According to DFT (r2SCAN), Ti₃ZrC₄ (R3̄m) (spin-orbit: if heavy) has a line resistivity at 8 nm linewidth and 300 K (square cross-section, r2SCAN with any spin-orbit coupling correction) of 43.1 μΩ·cm.
According to DFT (r2SCAN), La₂Li₂Se₃ (R3̄m) (spin-orbit: if heavy) has a line resistivity at 8 nm linewidth and 300 K (square cross-section, r2SCAN with any spin-orbit coupling correction) of 58.3 μΩ·cm.
According to DFT (r2SCAN), Y₄BS₃ (I4/mmm) (spin-orbit: if heavy) has a line resistivity at 8 nm linewidth and 300 K (square cross-section, r2SCAN with any spin-orbit coupling correction) of 47.5 μΩ·cm.